Simulation summary

TaVN (P4/nmm)
functional: DFT (r2SCAN)
unit cell volume (Z = 2): 69.18 Å³

trigonal Ga3 Li1 Sc2 (P3m1, No. 156)
functional: DFT (PBEsol)
unit cell volume (6 atoms): 104.0 Å³
volume per atom: 17.34 Å³

hexagonal Pt2 Si3 (P6₃/mmc, No. 194)
functional: AM05
unit-cell volume (Z = 2): 156.9 Å³

rhombohedral Ra1 Se2 Sr1 (R-3m, No. 166)
functional: hybrid DFT (HSE06)
unit cell volume (hexagonal axes): 421.7 Å³
number of atoms in the cell: 12
volume per atom: 35.14 Å³

HoNiSn2 (Pnma)
functional: DFT (r2SCAN)
cell volume V (48 atoms): 1023 Å³

monoclinic Ga2 P1 Sb5 Sn2 Zn2 (C2, No. 5)
functional: HSEsol+SOC
volume of the conventional unit cell: 679.1 Å³
number of atoms in the cell: 24
volume per atom: 28.29 Å³

tetragonal Al1 Nb1 O7 Sr3 (I4mm, No. 107)
functional: DFT (PBEsol)
unit cell volume: 311.3 Å³
number of formula units Z: 2

monoclinic Ge2 In2 S7 (C2/m, No. 12)
functional: HISS
remark: doubtful: it relaxed to a cell whose proportions differ from the given one's by over 8%
cell volume (22 atoms): 528.7 Å³

α-dipotassium carbonate
functional: DFT (r2SCAN)
unit cell volume (12 atoms): 194.9 Å³
volume per atom: 16.24 Å³

orthorhombic F1 Pd1 S2 (C222₁, No. 20)
functional: SevenNet-0 (machine-learned potential)
volume of the unit cell (16 atoms): 260.7 Å³

tetragonal Ni8 Ru1 (I4/mmm, No. 139)
functional: MACE-MPA-0 (machine-learned potential)
cell volume (18 atoms): 203.9 Å³

Sr2Pt2Al3GaSi2 (C2)
functional: PET-OMat-S (machine-learned potential)
cell volume V: 399.5 Å³
number of atoms in the cell: 20
volume per atom: 19.97 Å³